DFT results

* Cs$_2$La$_2$CeO$_6$ (#12): r2SCAN hole mass (at 19° from [10−1]) 2.0 m_e, hole mass (along b) 4.2 m_e, hole mass (at 11° from [101]) 10 m_e
* ScHf5N6 (C2/m): r2SCAN rms displacement at 298 K (N, a) 0.060 Å, rms displacement at 298 K (N, b) 0.060 Å, rms displacement at 298 K (N, c) 0.060 Å
* Li2NpPuN4 (I-4m2): r2SCAN electron effective mass 2.00 electron masses
* LiPb$_2$SbS$_4$ (#74): r2SCAN absorption of a small sphere in water (400 to 700 nm) 9.7 μm²/μm³, absorption of a small sphere in water (700 to 1350 nm) 2.1 μm²/μm³